DFT (r2SCAN) run on Zr2S in P63/mmc finished: volume = 20.4 Å³/atom
DFT (PBEsol) run on alpha-quartz germania in P3121, -0.75% uniaxial strain along [1-100] finished: energy relative to the unstrained cell = 0.197 meV/atom, uniaxial stress, positive in tension = -0.356 GPa
DFT (r2SCAN) run on LaPt6B2 in P6/mmm finished: volume = 16.9 Å³/atom
optB88-vdW run on NbSeSI2 in P-1, isolated sheet, 2 layers finished: electron effective mass = 0.97 m_e
DFT (r2SCAN) run on YbMo2Al4 in I4/mmm finished: bulk modulus = 133 GPa
hybrid DFT (HSE06) run on TiTaSi in P4/nmm finished: lowest optical phonon at the zone centre (negative if imaginary) = 139.0 cm⁻¹
DFT (r2SCAN) run on MgSe2O5 (magnesium diselenite) in Pbcn finished: energy above hull = 0.0 meV/atom, cohesive energy = 4.04 eV/atom, density = 4.06 g/cm³
DFT (r2SCAN) run on Pt6Zn8Ga in R-3 finished: theoretical band gap = 0.00 eV
MACE-MPA-0 (machine-learned potential) run on Sc4IrNi2Zn in R-3m, -0.5% uniaxial strain along [1-100] finished: volume = 16.9 Å³/atom
DFT (r2SCAN) run on Mg3CuIn in C2/m finished: mean Bader charge (Mg) = 1.41 e, mean Bader charge (Cu) = -2.19 e, mean Bader charge (In) = -2.05 e
DFT (r2SCAN) run on LaSeF (lanthanum fluoride selenide) in P-6m2 finished: rms displacement along one axis at 0 K (La) = 0.034 Å, rms displacement along one axis at 0 K (Se) = 0.043 Å, rms displacement along one axis at 0 K (F) = 0.061 Å
r2SCAN shifted to the HSE06 gap run on CsRuAgH6 in Cm finished: refractive index at long wavelengths = 2.09, electronic permittivity = 4.39, refractive index at 589 nm = 2.20, birefringence at long wavelengths = 0.183, birefringence at 589 nm = 0.279, onset of direct absorption at 1 per μm = 3.10 eV
DFT (r2SCAN) run on BaSr8CaBe4Ti2N12 in P4/nmm finished: volume = 16.6 Å³/atom
DFT (r2SCAN) run on Be2HgZnTe4 in Cm finished: lowest optical phonon at the zone centre (negative if imaginary) = 27.01 cm⁻¹
DFT (r2SCAN) run on Ba2BiHfO6 in I4/m finished: states at the Fermi level = 0.25 per eV per atom
DFT (r2SCAN) run on pyrochlore yttrium dititanate in Fd-3m finished: energy above hull = 9 meV/atom, cohesive energy = 7.05 eV/atom, density = 4.98 g/cm³ [measured: density = 5030 kg/m³]